We ran DFT-r2SCAN on CuZr4C2N in R-3m and found that its convex hull distance ΔE_hull is 90 meV per atom, its E_coh per atom is 6.84 eV atom⁻¹, its electronic density of states at the Fermi level N(EF) is 0.50 per eV per atom, its bare Sommerfeld coefficient is 9.44 mJ/(mol K²) and its crystal density is 6.82 g/cm^3. We ran r²SCAN+rVV10, harmonic on Hg3CdTe4 in P-43m and found that its highest frequency in the r²SCAN phonon dispersion is 156 cm-1, its vibrational entropy S_vib at 298 K (r2SCAN) is 422.4 J/(mol K), its frequency of the most unstable phonon mode from r2SCAN (negative, or 0 if all modes are stable) is 0 cm-1, its square root of the one-axis MSD of tellurium atoms at 0 K calculated with the r²SCAN functional is 0.0436 Å, its tellurium phonon band centre ωav (r2SCAN) is 109 cm-1 and its tellurium mean force constant ⟨F⟩ calculated with r2SCAN is 103 N/m. When the Mg-Ag-Zn compound Mg2Ag9Zn in P4/mmm is calculated with DFT-r2SCAN, the convex hull distance ΔE_hull is 8 meV per atom, the E_coh per atom is 2.65 eV atom⁻¹, the electronic density of states at the Fermi level N(EF) is 0.29 per eV per atom, the bare Sommerfeld coefficient is 8.0 mJ/(mol K²) and the crystal density is 8.75 g/cm^3. When the calcium rhodium oxide Ca2RhO4 in Cmmm is calculated with DFT-r2SCAN, the convex hull distance ΔE_hull is 25 meV per atom, the E_coh per atom is 5.26 eV atom⁻¹, the electronic density of states at the Fermi level N(EF) is 0.16 per eV per atom, the bare Sommerfeld coefficient is 2.66 mJ/(mol K²) and the crystal density is 4.15 g/cm^3. We ran r²SCAN+rVV10 on NbO2I in Pnma and found that its heat capacity at 50 K and constant volume is 21.6 J/(mol K), its heat capacity at 100 K and constant volume is 44.4 J/(mol K), its heat capacity at 200 K and constant volume is 68.8 J/(mol K), its heat capacity at 298 K and constant volume is 80.4 J/(mol K), its heat capacity at 600 K and constant volume is 93.6 J/(mol K) and its heat capacity at 1000 K and constant volume is 97.2 J/(mol K). We ran DFT-r2SCAN on the cerium rhodium silicide CeRh6Si4 in P-6m2 and found that its convex hull distance ΔE_hull is 0.0 meV per atom, its E_coh per atom is 6.06 eV atom⁻¹, its electronic density of states at the Fermi level N(EF) is 0.37 per eV per atom, its bare Sommerfeld coefficient is 9.7 mJ/(mol K²) and its crystal density is 9.05 g/cm^3. We ran DFT-r2SCAN on the Cu-Ga compound Cu5Ga3 in Cmmm and found that its convex hull distance ΔE_hull is 57 meV per atom, its E_coh per atom is 3.56 eV atom⁻¹, its electronic density of states at the Fermi level N(EF) is 0.27 per eV per atom, its bare Sommerfeld coefficient is 5.04 mJ/(mol K²) and its crystal density is 8.64 g/cm^3. When the zirconium tungsten niobium nitride ZrWNb2N4 in P3m1 is calculated with PBEsol+DMFT, the γel is 11.896 mJ/(mol K²).